First-principles data

TiN(110)/Bi₂Te₃ monolayer junction; r2SCAN+rVV10; unrelaxed work of adhesion: 1.359 J/m²; interlayer spacing at the contact: 2.518 Å; WF of the contact: 3.103 eV; change in E_vac after adding the 2D layer: 1.136 eV
Sc(0001)/Bi₂Se₃ monolayer junction; r2SCAN+rVV10 (remark: the sheet didn't stay whole); unrelaxed work of adhesion: 5.77 J/m²; interlayer spacing at the contact: 1.79 Å; WF of the contact: 3.75 eV; change in E_vac after adding the 2D layer: 1.35 eV
Ir(110)/MoTe₂ monolayer junction; r2SCAN+rVV10; unrelaxed work of adhesion: 1.761 J/m²; interlayer spacing at the contact: 2.37 Å; WF of the contact: 4.967 eV
Ru(112̄0)/phosphorene monolayer junction; r2SCAN+rVV10 (remark: the sheet didn't stay whole); unrelaxed work of adhesion: 6.34 J/m²; interlayer spacing at the contact: 1.49 Å; WF of the contact: 4.43 eV
Sc(0001)/SnS₂ monolayer junction; r2SCAN+rVV10 (remark: the sheet didn't stay whole); unrelaxed work of adhesion: 9.665 J/m²; interlayer spacing at the contact: 1.301 Å; WF of the contact: 3.672 eV; change in E_vac after adding the 2D layer: 2.334 eV
Fe(110)/MoSSe monolayer (Se side down) junction; r2SCAN+rVV10; unrelaxed work of adhesion: 1.392 J/m²; interlayer spacing at the contact: 2.309 Å; WF of the contact: 5.057 eV; change in E_vac after adding the 2D layer: 0.157 eV
Au(110)/α-In₂Se₃ monolayer (octahedral In down) junction; r2SCAN+rVV10; unrelaxed work of adhesion: 0.914 J/m²; interlayer spacing at the contact: 2.324 Å; WF of the contact: 5.011 eV; change in E_vac after adding the 2D layer: -1.126 eV
1T-TaSe₂/ZrNCl monolayer junction; r2SCAN+rVV10; unrelaxed work of adhesion: 0.242 J/m²; interlayer spacing at the contact: 3.327 Å; WF of the contact: 4.842 eV
Ru(101̄0)/ZrSe₂ monolayer junction; r2SCAN+rVV10 (remark: the sheet didn't stay whole); unrelaxed work of adhesion: 1.82 J/m²; interlayer spacing at the contact: 1.89 Å; WF of the contact: 4.88 eV; change in E_vac after adding the 2D layer: 0.169 eV
Pt₃Sn(111)/GaTe monolayer junction; r2SCAN+rVV10; unrelaxed work of adhesion: 0.914 J/m²; interlayer spacing at the contact: 2.717 Å; WF of the contact: 5.178 eV; change in E_vac after adding the 2D layer: -0.906 eV
monolayer InSe on Ta2Se; r2SCAN+rVV10; unrelaxed work of adhesion: 0.327 J/m²; interlayer spacing at the contact: 3.145 Å; WF of the contact: 3.811 eV; change in E_vac after adding the 2D layer: 0.350 eV
TiS₂/WSSe monolayer (S side down) junction; r2SCAN+rVV10; unrelaxed work of adhesion: 0.282 J/m²; interlayer spacing at the contact: 3.292 Å; WF of the contact: 5.978 eV; change in E_vac after adding the 2D layer: -0.939 eV
Cu₃Au(111)/MoTe₂ monolayer junction; r2SCAN+rVV10; unrelaxed work of adhesion: 0.906 J/m²; interlayer spacing at the contact: 2.653 Å; WF of the contact: 4.937 eV; change in E_vac after adding the 2D layer: -0.724 eV
Ir(100)/ZrSe₂ monolayer junction; r2SCAN+rVV10 (remark: the sheet didn't stay whole); unrelaxed work of adhesion: 2.549 J/m²; interlayer spacing at the contact: 2.387 Å; WF of the contact: 5.739 eV; change in E_vac after adding the 2D layer: -0.587 eV
1T-TaS₂/MoSi₂N₄ monolayer junction; r2SCAN+rVV10; unrelaxed work of adhesion: 0.313 J/m²; interlayer spacing at the contact: 3.24 Å; WF of the contact: 5.20 eV; change in E_vac after adding the 2D layer: -0.131 eV
monolayer HfS2 on IrTe2; r2SCAN+rVV10; unrelaxed work of adhesion: 0.275 J/m²; interlayer spacing at the contact: 3.339 Å; WF of the contact: 5.130 eV